Computed values

orthorhombic ordered Mg3Ga0.5Al0.5 (Amm2) | r2SCAN | permittivity at 633 nm (ε1): -36 | permittivity at 633 nm (ε2): 18
tetragonal BaAg2InSn (I-4m2) | SCAN+rVV10 | volume: 26.2 Å³ per atom
Ta3Sn (Pm-3n), Sn and Ta on each other's sites, charge: 0 | r2SCAN | energy to exchange two nearby atoms: 0.48 eV
tetragonal BeAl2GeN4 (I-4) | r2SCAN | energy of formation: -1.16 eV per atom
monoclinic Sc2Te3 (C2/m) | HSE06 + spin-orbit coupling | undoped Seebeck coefficient (third, 300 K): 30 μV/K | undoped Seebeck coefficient (third, 600 K): 0 μV/K | undoped Seebeck coefficient (third, 900 K): -9 μV/K
VW3Se6Te2 (P-6m2) | PBEsol+DMFT | largest lasting moment of a d shell in the paramagnet: 0.802 μB | largest instantaneous moment of a d shell: 2.030 μB | mass enhancement of the quasiparticles: 1.571
hexagonal CaAu2Zn3 (P6/mmm) | r2SCAN | daylight through a 10 nm film: 35 % | width of hyperbolic range: 0.00 eV | mean interband ε2 from 800 to 2500 nm: 66
monoclinic Ho4N2S3 (C2/m) | r2SCAN (remark: 4f levels left out) | energy above hull: 0.0 meV/atom | density: 6.97 g/cm³
hexagonal Er5Si3 (P6_3/mcm) | r2SCAN | reflectance (450 nm): 49 % | reflectance (550 nm): 46 % | reflectance (633 nm): 50 % | reflectance (650 nm): 50 %
monoclinic V2RuIr (P2_1/m) | r2SCAN | states at Fermi level with spin-orbit coupling: 0.61 per eV per atom | cohesive energy with spin-orbit coupling: 5.89 eV/atom
La2GaSi (Amm2) | r2SCAN | colour CIELAB (L*): 74 | colour CIELAB (a*): 0.00 | colour CIELAB (b*): -3 | colour CIELAB (C*): 3
triclinic ZnFeF5 (P-1) | r2SCAN+U | elastic constant (C44): 28.9 GPa | elastic constant (C55): 45.3 GPa | elastic constant (C66): 39.2 GPa | elastic constant (C14): -14.9 GPa | elastic constant (C15): 12.7 GPa | elastic constant (C16): -20.7 GPa